Calculated properties

Y2HfN3 (yttrium hafnium nitride) (P-3m1)
functional: DFT-r2SCAN
visible light transmittance of a 10 nm film: 94 %
hyperbolic spectral bandwidth Δ(ħω): 0.00 eV
mean imaginary part of the interband dielectric function from 800 to 2500 nm: 3.0

CaBi2TaO8 (calcium bismuth tantalum oxide) (Cmmm)
functional: DFT-r2SCAN
visible light transmittance of a 10 nm film: 81 %
hyperbolic spectral bandwidth Δ(ħω): 0.75 eV
mean imaginary part of the interband dielectric function from 800 to 2500 nm: 0.98

Ca-Mg-Ag compound Ca3Mg2Ag4 (C2/m)
functional: DFT-r2SCAN
visible light transmittance of a 10 nm film: 45 %
hyperbolic spectral bandwidth Δ(ħω): 0.00 eV
mean imaginary part of the interband dielectric function from 800 to 2500 nm: 30